DFT results

trigonal Na$_2$BaS$_2$ (sodium barium sulfide) [P$\bar{3}$m1] was studied in r2SCAN+SOC, where its valence-band spin-orbit splitting Δ$_{SO}$ equals 0.10 eV, its VB spin splitting equals 0.00 meV, its valence-band spin-splitting strength α$_v$ equals 0.00 eV Å, its spin splitting Δ$_{CB}$ equals 0.00 meV and its coefficient α of the linear-in-k spin splitting in the conduction band equals 0.00 eV Å.
orthorhombic SrCaZnSbAs [Cmc2$_1$] was studied in r2SCAN+SOC, where its valence-band spin-orbit splitting Δ$_{SO}$ equals 0.38 eV, its VB spin splitting equals 9 meV, its valence-band spin-splitting strength α$_v$ equals 0.28 eV Å, its spin splitting Δ$_{CB}$ equals 0.00 meV and its coefficient α of the linear-in-k spin splitting in the conduction band equals 0.18 eV Å.
trigonal BaN$_2$Br$_2$ [P$\bar{3}$m1] was studied in r2SCAN+SOC, where its valence-band spin-orbit splitting Δ$_{SO}$ equals 0.50 eV, its VB spin splitting equals 0.00 meV, its valence-band spin-splitting strength α$_v$ equals 0.00 eV Å, its spin splitting Δ$_{CB}$ equals 0.00 meV and its coefficient α of the linear-in-k spin splitting in the conduction band equals 0.00 eV Å.
Within r2SCAN+SOC, cubic Mg$_6$Bi$_2$PN [Fm$\bar{3}$m] is found to have a valence-band spin-orbit splitting Δ$_{SO}$ of 1.39 eV, a VB spin splitting of 0.00 meV, a valence-band spin-splitting strength α$_v$ of 0.00 eV Å, a spin splitting Δ$_{CB}$ of 0.00 meV and a coefficient α of the linear-in-k spin splitting in the conduction band of 0.00 eV Å.
Within r2SCAN+SOC, cubic LaRhTe (lanthanum rhodium telluride) [F$\bar{4}$3m] is found to have a valence-band spin-orbit splitting Δ$_{SO}$ of 0.18 eV, a VB spin splitting of 0.00 meV and a spin splitting Δ$_{CB}$ of 0.00 meV.